Calculated properties

BiSc3In2N6 [P3m1] by r2SCAN -> cell volume V 152.4 Å³, number of formula units Z 1
W2BiEuO9 [No. 62] by revPBE -> cell volume V (Z = 4) 783.6 Å³